DFT results

Task: estimate the DFT (r2SCAN) result for CaAg<sub>5</sub>Al<sub>7</sub> in Imm2, No. 44.
Answer: hyperbolic window width 0.00 eV and mean imaginary dielectric constant ε₂ due to interband transitions at wavelengths of 800 to 2500 nm 46